r²SCAN+rVV10 predicts that hexagonal barium diiodide has a theoretical density of 5.22 g/cc, a formation energy ΔEcp relative to the most competing phases of -305 meV atom⁻¹ and an atomization energy per atom of 3.81 eV/atom. Experiment gives BaI2 (Pnma) a cohesive energy of 3.55 eV per atom (heats of formation). Experiment gives BaI2 (orthorhombic, Pnma) a density of 5.15 g/cm³ (298 K).